Calculations on PbSr2Ba2GeS8 [Pm, no. 6] with PET-OMAD-S+D3(BJ) (machine-learned potential) yield a volume of the unit cell (Z = 1) of 358.3 Å³.

Calculations on SnGeS3 [P2_1/c, no. 14] with optB86b-vdW yield a unit cell volume of 486.0 Å³ and a number of formula units Z of 4.

With DFT-PBEsol, we obtain for Co2MoTi3SiGe2 [Pm, no. 6] a cell volume V of 123.9 Å³ and a number of atoms in the cell of 9.

With WC, we obtain for Au3In2Bi [C2/m] a unit cell volume of 263.2 Å³, a number of formula units Z of 2 and a volume per atom of 21.93 Å³.

With SCAN+rVV10, we obtain for ordered Sn0.5Si2.5C [Pmm2, no. 25] a cell volume V (8 atoms) of 115.6 Å³ and a volume per atom of 14.45 Å³.

Calculations on Li4CuInSn2 [R-3m] with DFT-PBE yield a cell volume (hexagonal axes) of 428.6 Å³ and a number of formula units Z of 3.

With DFT-r2SCAN, we obtain for Sn4InSr [F-43m, no. 216] a cell volume (24 atoms) of 707.0 Å³.

Calculations on Hg6S5Se [P3m1, no. 156] with DFT-PBEsol yield a unit cell volume of 311.0 Å³, a number of atoms in the cell of 12 and a volume per atom of 25.92 Å³.

With DFT-PBEsol, we obtain for AuCu3V2 [Pm, no. 6] a conventional cell volume of 78.01 Å³ and a number of formula units Z of 1.

With r²SCAN+SOC, we obtain for Pd2PtMg3 [P4/mmm, no. 123] a unit cell volume (6 atoms) of 93.35 Å³ and a volume per atom of 15.56 Å³.

Calculations on Zr2Cu2Si2AsP [P4mm] with r²SCAN-L yield a unit-cell volume (8 atoms) of 126.6 Å³.

Calculations on LuAsOBr [P-3m1, no. 164] with DFT-r2SCAN yield a volume of the conventional unit cell (Z = 2) of 181.4 Å³.

Calculations on Co2Ru2MoNb [Cm, no. 8] with DFT-r2SCAN yield a cell volume (24 atoms) of 321.0 Å³.

Calculations on Cd3Zn2Sn [P4/mmm] with DFT-r2SCAN yield a volume of the unit cell (6 atoms) of 122.3 Å³.

Calculations on InRh2Gd [I4/mmm, no. 139] with PET-OMat-S (machine-learned potential) yield a cell volume V of 149.5 Å³ and a number of formula units Z of 2.

Calculations on A15 NiV3 with SevenNet-0 (machine-learned potential) yield a unit cell volume of 102.5 Å³ and a number of formula units Z of 2.